BaGaSi (space group P-6m2)
functional: r2SCAN+rVV10
total spin moment: 0.00 μB/formula unit